HSE06 with spin–orbit coupling gives tetragonal TaCuAg2Te4 [P-42m] a undoped conductivity over relaxation time (900 K) of 0.00033 ×10¹⁸ per Ω m s.